Computed values

Task: estimate the r²SCAN result for Lu₃Ge₄ (Cmcm, no. 63).
Answer: occupation n_5d per Lu atom 2.2, lutetium 5d band centre (filled states only, Fermi level at zero) -2.76 eV, occupation n_4f per Lu atom 14, lutetium 4f band centre (filled states only, Fermi level at zero) -4.94 eV, occupation n_4s per Ge atom 1.3 and germanium 4s band centre (filled states only, Fermi level at zero) -8.55 eV